First-principles data

triclinic W-Al compound WAl4 in P1, bismuth-for-tungsten substitution (11-fold site), substituted fraction x = 1/6; WC (remark: doubtful: it includes the strain energy of another functional's geometry); substitution energy E_sub 3.2 eV
tetragonal yttrium platinum phosphide YPt3P in P4mm; DFT-r2SCAN; Bader volume averaged over Y sites 14.2 Å³; Bader volume averaged over Pt sites 19.8 Å³; Bader volume averaged over P sites 13.1 Å³